Simulation summary

Crystal  Space group  System  Method  Result
CsPt₂P₂  No. 139  -  DFT (r2SCAN)  density 7.90 g/cm³; energy above competing phases 128 meV/atom; cohesive energy 4.34 eV/atom; states at Fermi level 0.40 per eV per atom
CsHf₃ZrN₅  No. 6  -  r2SCAN+rVV10  magnetic moment 0.0 μB per atom
BaSrZnP₂  No. 36  hole carriers  HSE06 + spin-orbit coupling  highest power factor over relaxation time (with a coefficient of at least 100 microvolt per K, 300 K) 7.8 ×10¹⁰ W/(m K² s)
CsKTeSe  No. 156  -  WC  electron effective mass 0.36 electron masses